| Compound | Method | Remark | Result |
|---|---|---|---|
| MgLa contact to InP(110) | r2SCAN with HSE06 band edges | this method failed its lab check | φBp 1.14 eV |
| amorphous In0.6Ti0.4O1.7 on GaN | r2SCAN with hybrid band edges | a learned potential made the glass | ΔEv (hole barrier) 1.047 eV |
| amorphous La0.5Y0.5O1.09N0.27 deposited on 4H-SiC | r2SCAN with hybrid band edges | a learned potential made the glass | ΔEv (hole barrier) 0.588 eV |
| amorphous HfO2/NbTa interface | r2SCAN with HSE06 band edges | a learned potential made the glass; doubtful | φBp 4.148 eV |
| amorphous BTmO3 deposited on GaN | r2SCAN with hybrid band edges | a learned potential made the glass; 4f levels left out | ΔEv (hole barrier) 1.196 eV |
| monolayer BiOCl on Ti2CCl2 | r2SCAN+rVV10 with HSE06 band edges | this method failed a lab check: a barrier's change between two contacts, against spectra | φBp 3.516 eV |
| TiN(110)–1L BiOBr interface | r2SCAN+rVV10 with HSE06 band edges | the sheet didn't stay whole; this method failed a lab check: a barrier's change between two contacts, against spectra | φBp 3.83 eV |
| amorphous B0.5Zr0.5O1.07N0.46 on 4H-SiC | r2SCAN with hybrid band edges | a learned potential made the glass | ΔEv (hole barrier) 1.387 eV |
| amorphous BYO3 on 4H-SiC | r2SCAN with hybrid band edges | a learned potential made the glass | ΔEv (hole barrier) 2.61 eV |
| amorphous SiO2/Co3Ru interface | r2SCAN with HSE06 band edges | a learned potential made the glass; doubtful | φBp 4.982 eV |
| amorphous HfO2/Cr3Lu interface | r2SCAN with HSE06 band edges | a learned potential made the glass; doubtful | φBp 4.463 eV |
| amorphous Al0.8Zr0.2O1.16N0.29 deposited on 4H-SiC | r2SCAN with hybrid band edges | a learned potential made the glass | ΔEv (hole barrier) 1.939 eV |
| amorphous Al2O3/crystalline Ir3Be interface | r2SCAN with HSE06 band edges | a learned potential made the glass; doubtful | φBp 3.667 eV |
| tetragonal MnPt(110)/monoclinic Bi2In4S9(001) stack | r2SCAN+rVV10 with HSE06 band edges | this method failed a lab check: a barrier's change between two metals on one substrate | φBp 1.94 eV |
| amorphous ZrO2/crystalline Tc3Zr interface, with 7 interfacial O atoms per nm² | r2SCAN with HSE06 band edges | a learned potential made the glass; doubtful | φBp 3.778 eV |
| amorphous Si0.7B0.3O1.85 deposited on 1L WSe2 | r2SCAN with hybrid band edges | a learned potential made the glass; this method failed its lab check | ΔEv (hole barrier) 6.232 eV |
| HfLu on amorphous ZrO2 | r2SCAN with HSE06 band edges | a learned potential made the glass; doubtful | φBp 4.301 eV |
| amorphous Ta0.9Be0.1O1.43N0.61 deposited on 4H-SiC | r2SCAN with hybrid band edges | a learned potential made the glass | ΔEv (hole barrier) 1.00 eV |